DFT results

Compound	Space group	Functional	Result
Rb2CeNpS4	P2/m, #10	r2SCAN+rVV10	volume of the unit cell 233.0 Å³; number of atoms in the cell 8
KCoAs	P4/nmm, #129	DFT-r2SCAN	volume of the conventional unit cell 161.8 Å³; number of formula units Z 2; volume per atom 26.96 Å³